Simulation summary

When KAgO2 [Pmmm] is calculated with HSE06, the lattice parameter along the a axis is 2.973 Å, the b-axis lattice constant is 3.668 Å, the c is 5.898 Å, the mass per unit volume is 4.620 g/cm³, the ⟨d_NN⟩ is 2.211 Å and the shortest O nearest-neighbour distance is 1.993 Å. When zircon-type YAsO4 is calculated with HSE06, the lattice parameter along the a axis is 7.062 Å and the c is 6.277 Å. As measured, it has a = 7.039, c = 6.272 Å (chernovite, single crystal). We ran r2SCAN on a Cu_Pt center in cubic Co7Pt [Fm-3m, cubic] (substituted fraction x = 1/4) and found that its lattice parameter along the a axis is 7.145 Å, its average of the 12 shortest interatomic distances from the doping site is 2.494 Å and its relative change in volume per atom is -1.484 %. We ran r2SCAN on monoclinic Ga4Al2N4SbP [Cm, monoclinic] and found that its lattice parameter along the a axis is 5.994 Å, its b-axis lattice constant is 10.38 Å, its c is 5.987 Å, its mass per unit volume is 5.121 g/cm³, its ⟨d_NN⟩ is 2.021 Å and its conventional unit cell angle β is 109.4 °. We ran r²SCAN+rVV10 on zinc-blende CdSe [F-43m, cubic] and found that its lattice parameter along the a axis is 6.101 Å. Experiment gives CdSe (F-43m) a = 6.052 Å (zincblende, 300 K). When monoclinic ScZr5N6 [C2/m, monoclinic] (pressurized to 4 GPa) is calculated with r2SCAN, the lattice parameter along the a axis is 5.574 Å, the b-axis lattice constant is 9.653 Å, the c is 5.572 Å, the mass per unit volume is 6.874 g/cm³, the ⟨d_NN⟩ is 2.260 Å and the mean bond length between the Zr site and its 6 nearest neighbours is 2.279 Å. We ran r2SCAN on monoclinic ScMo5 [C2/m, monoclinic] (biaxial ε_∥ = -0.75%, (001) plane) and found that its lattice parameter along the a axis is 10.08 Å, its b-axis lattice constant is 3.154 Å, its c is 6.389 Å, its mass per unit volume is 9.026 g/cm³, its ⟨d_NN⟩ is 2.701 Å and its shortest Mo nearest-neighbour distance is 2.636 Å. We ran PBEsol on monoclinic NaHgSe [C2/m, monoclinic] and found that its lattice parameter along the a axis is 7.322 Å, its b-axis lattice constant is 5.363 Å, its c is 8.409 Å, its mass per unit volume is 6.098 g/cm³, its ⟨d_NN⟩ is 2.630 Å and its conventional unit cell angle β is 93.65 °. We ran r2SCAN on rhombohedral ZrNb3C3 [R3m, rhombohedral] (pressurized to 3 GPa) and found that its lattice parameter along the a axis is 3.164 Å, its c is 31.11 Å, its mass per unit volume is 7.500 g/cm³, its ⟨d_NN⟩ is 2.214 Å, its shortest Zr nearest-neighbour distance is 2.269 Å and its maximum distance from Zr to its first-shell neighbors is 2.269 Å. We ran r2SCAN on orthorhombic TaW2 [Cmme, orthorhombic] and found that its lattice parameter along the a axis is 3.191 Å, its b-axis lattice constant is 4.564 Å, its c is 13.60 Å, its mass per unit volume is 18.40 g/cm³ and its ⟨d_NN⟩ is 2.741 Å. We ran r2SCAN on orthorhombic Ca4AgSnN2 [Amm2, orthorhombic] and found that its lattice parameter along the a axis is 4.963 Å, its b-axis lattice constant is 3.547 Å, its c is 19.41 Å, its mass per unit volume is 4.032 g/cm³, its ⟨d_NN⟩ is 2.487 Å and its shortest Ca nearest-neighbour distance is 2.380 Å. When an In_Cd center in trigonal Pb5CdS6 [P-3m1, trigonal] (substituted fraction x = 1/4) is calculated with r2SCAN, the lattice parameter along the a axis is 4.142 Å, the c is 20.60 Å, the average of the 6 shortest interatomic distances from the doping site is 2.728 Å and the relative change in volume per atom is 0.090 %. We ran HSE06 on trigonal Pb6S2Se3Te [P-3m1, trigonal] and found that its lattice parameter along the a axis is 4.355 Å and its c is 21.36 Å. We ran r2SCAN on orthorhombic MnPtNi4 [Cmmm, orthorhombic] (uniaxial [100] strain of +0.75%) and found that its lattice parameter along the a axis is 3.667 Å, its b-axis lattice constant is 10.70 Å, its c is 3.649 Å, its mass per unit volume is 11.24 g/cm³, its ⟨d_NN⟩ is 2.494 Å and its shortest Pt nearest-neighbour distance is 2.586 Å. We ran PBEsol on V substituting for Nb in HfNb2Fe9 [R-3m] (1 in 6) (remark: doubtful) and found that its lattice parameter along the a axis is 4.701 Å, its c is 22.99 Å, its average of the 16 shortest interatomic distances from the doping site is 2.790 Å and its relative change in volume per atom is -0.712 %. We ran r2SCAN on a Ba_Rb center in rhombohedral RbO3I [R3m, rhombohedral] (dopant: Ba, 25%) and found that its lattice parameter along the a axis is 6.269 Å, its c is 7.856 Å, its average of the 12 shortest interatomic distances from the doping site is 3.109 Å and its relative change in volume per atom is -3.933 %.